Simulation summary

r²SCAN gives orthorhombic barium cuprate in No. 63 an averaged Ba self-IFC of 86 N/m, an averaged Cu self-IFC of 242 N/m and an averaged O self-IFC of 127 N/m. r²SCAN predicts that tetragonal Sc$_{4}$Co in No. 141 has a Re ε$_{r}$ at 633 nm wavelength of 2.5 and an imaginary part of the dielectric constant at a wavelength of 633 nm of 18.